First-principles data

| compound | symmetry | functional | unit cell volume [Å³] | number of formula units Z |
|---|---|---|---|---|
| zinc-blende ZnSe | No. 216 | vdW-DF-cx | 186.6 | 4 |